Calculated properties

We ran HSE06 on BaMoN3 in C2/m and found that its calculated least direct gap is 1.28 eV and its calculated band gap with spin-orbit coupling is 1.24 eV.
We ran r2SCAN with HSE06 band edges on nitrogen at the sulfur position in tetragonal ordered Cd0.5Zn0.5S in P-4m2, No. 115 (in the growth regime where the defect forms most readily) and found that its formation energy with Fermi level at valence band top (charge +3) is 3.44 eV, its formation energy with Fermi level at valence band top (charge +2) is 3.14 eV, its formation energy with Fermi level at valence band top (charge +1) is 3.40 eV, its formation energy with Fermi level at valence band top (charge 0) is 3.13 eV and its formation energy with Fermi level at valence band top (charge -1) is 3.82 eV.
We ran PBEsol on rhombohedral Ag2 Br6 In1 Sc1 in R3, No. 146 and found that its volume is 28.4 Å³ per atom.
When a neutral Ge vacancy in V2GeC in P63/mmc (Ge-rich) is calculated with r2SCAN, the unrelaxed formation energy is 1.34 eV and the change of net moment is 0.0 μB.
We ran r2SCAN+rVV10 on tetragonal Ba5 H1 Sb3 in I4/mcm, No. 140 and found that its electrons per atom (filled shells, Ba 5p) is 6.0, its band centre from the valence band top (filled shells, Ba 5p) is -13.58 eV, its electrons per atom (filled shells, Sb 5s) is 1.8, its band centre from the valence band top (filled shells, Sb 5s) is -7.84 eV, its electrons per atom (filled shells, Sb 5p) is 4.9 and its band centre from the valence band top (filled shells, Sb 5p) is -1.05 eV.
When a self-trapped hole in CaAlTaO5 in C2/c is calculated with r2SCAN, the trapping energy is 1.01 eV, the level above valence band is 2.64 eV and the distortion energy is 1.63 eV.
We ran r2SCAN with spin–orbit coupling on orthorhombic Cu1 Ni6 Rh5 in Cmmm, No. 65 and found that its orbital moments (spins along a, Cu) is 0.005 μB.
We ran r2SCAN on tetragonal F4 Fr2 Pd1 in P4/mmm, No. 123 and found that its electron effective mass is 5.30 electron masses.
We ran r2SCAN on trigonal Li13 Sn5 in P-3m1, No. 164 and found that its plasma frequency is 3.93 eV, its rms Fermi velocity is 7.93 ×10⁵ m/s, its resistivity times mean free path is 25.5 ×10⁻¹⁶ Ω m², its lowest plasma frequency is 2.82 eV, its highest plasma frequency is 4.38 eV and its resistivity times mean free path along best axis is 20.9 ×10⁻¹⁶ Ω m².
When hexagonal Pd6 Sb4 Sr1 in P-6m2, No. 187 is calculated with r2SCAN, the formation energy is -0.58 eV per atom.
When electrons in Sr4RhNbO8 in Cmmm is calculated with HSE06 with spin–orbit coupling, the Seebeck coefficient at 600 K (doping 1e+18 per cm³) is -561 μV/K, the Seebeck coefficient at 600 K (doping 1e+19 per cm³) is -363 μV/K, the Seebeck coefficient at 600 K (doping 1e+20 per cm³) is -167 μV/K and the Seebeck coefficient at 600 K (doping 1e+21 per cm³) is -45 μV/K.
When tetragonal As1 Ca1 Pt5 in P4/mmm, No. 123 is calculated with r2SCAN, the reflectance (450 nm) is 60 %, the reflectance (550 nm) is 61 %, the reflectance (633 nm) is 58 % and the reflectance (650 nm) is 58 %.
When Y2CuPdO6 in P21/c is calculated with r2SCAN, the formation energy is -2.27 eV per atom.
We ran r2SCAN on rhombohedral F12 K2 Ru1 Zn3 in R-3m, No. 166 and found that its energy above hull is 71 meV/atom, its cohesive energy is 3.80 eV/atom and its density is 3.56 g/cm³.
We ran r2SCAN on monoclinic iron distannide in C2/m, No. 12 and found that its elastic constant (C11) is 78.7 GPa, its elastic constant (C12) is 26.5 GPa, its elastic constant (C13) is 43.6 GPa, its elastic constant (C22) is 88.5 GPa, its elastic constant (C23) is 53.4 GPa and its elastic constant (C33) is 140 GPa.
When a (100)-oriented surface of orthorhombic As1 Sr1 in Immm, No. 71 (11.4 Å thin film) is calculated with r2SCAN, the surface electron affinity is 2.83 eV.